DFT results

When antifluorite Li2Te in Fm-3m is calculated with BEEF-vdW, the unit cell volume is 279.0 Å³, the number of atoms in the cell is 12 and the volume per atom is 23.25 Å³.